Calculated properties

| Formula | Symmetry | System | Functional | Lowest optical phonon at the zone centre (negative if imaginary) [cm⁻¹] |
|---|---|---|---|---|
| tetragonal ordered Cd0.25Hg0.25Zn0.5S | P-42m | +5.4% shear strain between [110] and [001] | r2SCAN | 41.81 |
| tetragonal Ag2CuSbTe4 | I-42m | +2% uniaxial strain along [100] | PBEsol | 37.34 |